CsCuFe2Se3S [Pc] was studied in r2SCAN, where its largest atomic moment equals 3.37 μB, its magnetisation equals 0.00 T and its lead of parallel spins over the best other order equals -396 meV per magnetic atom.